| Formula | Theory | Volume change vs. the unreacted elements [%] | Formation enthalpy [kJ/mol] | Energy above the convex hull of competing phases [kJ/mol] | Elastic modulus [GPa] | Modulus of hydrostatic compression [GPa] | Shear modulus of elasticity [GPa] |
|---|---|---|---|---|---|---|---|
| Pt13In9 | r2SCAN meta-GGA | -10.6 | -1122 | 117 | 126 | 167 | 46 |